DFT results

formula, space group, method, result
CuCoF7, Imma, r2SCAN+U, energy separation to the next valence band of the same spin 0.16 eV
BeGdRbS3, "Cmcm, orthorhombic", r2SCAN+rVV10, energy separation to the next valence band of the same spin 0.00 eV
CrBiGeO6, "P42nm, tetragonal", r2SCAN+U, energy separation to the next valence band of the same spin 0.32 eV
CuTi3V2P6O24, "P1, triclinic", r2SCAN+U, energy separation to the next valence band of the same spin 0.03 eV; energy separation between the spin-up and spin-down valence-band maxima 1.12 eV
MoCs2SCl5, "I4mm, tetragonal", r2SCAN+U+rVV10, energy separation to the next valence band of the same spin 0.03 eV
VRhKS3, "P21/m, monoclinic", r²SCAN, energy separation to the next valence band of the same spin 0.17 eV
NpSc2PdO8, "Cmmm, orthorhombic", r²SCAN, energy separation to the next valence band of the same spin 0.17 eV
monazite-type cerium arsenate, -, r2SCAN+U, energy separation to the next valence band of the same spin 0.00 eV; energy separation between the spin-up and spin-down valence-band maxima 2.63 eV
PuBiLi2S4, "P2/m, monoclinic", r²SCAN, energy separation to the next valence band of the same spin 0.00 eV
AuPdBi2O6, "P21/c, monoclinic", r²SCAN, energy separation to the next valence band of the same spin 0.00 eV
CrNiSbO6, "P42nm, tetragonal", r2SCAN+U, energy separation to the next valence band of the same spin 0.00 eV
EuBr2 (europium(II) bromide), "P4/n, tetragonal", r2SCAN+rVV10, energy separation to the next valence band of the same spin 0.00 eV
Cu2C2N3H2Br2, "C2/c, monoclinic", r²SCAN, energy separation to the next valence band of the same spin 0.00 eV
C10H10Br4Cl2CuN2, "C2/c, monoclinic", r2SCAN+rVV10, energy separation to the next valence band of the same spin 0.00 eV
Ir4Ti3Ba2O18, "P21/c, monoclinic", r²SCAN, energy separation to the next valence band of the same spin 0.00 eV
HgCu2Ba3O6, "P4/mmm, tetragonal", r²SCAN, energy separation to the next valence band of the same spin 0.00 eV
RaLa2FeS5, I4/mcm, r²SCAN, energy separation to the next valence band of the same spin 0.06 eV
CoIn2O4, Fd-3m, r2SCAN+U, energy separation to the next valence band of the same spin 0.00 eV
NiAs2O6, "P-31m, trigonal", r2SCAN+U, energy separation to the next valence band of the same spin 0.04 eV
Ba3Er2Cu2PtO10, C2/m, r²SCAN, energy separation to the next valence band of the same spin 0.09 eV
PuCd2Ag3O6, "C2/m, monoclinic", r²SCAN, energy separation to the next valence band of the same spin 0.07 eV
Fe5Mn3O12, "P1, triclinic", r2SCAN+U, energy separation to the next valence band of the same spin 0.01 eV
AgRuF6, P-31c, r²SCAN, energy separation to the next valence band of the same spin 0.00 eV
Ru10Sr11O33, "P-1, triclinic", r²SCAN, energy separation to the next valence band of the same spin 0.01 eV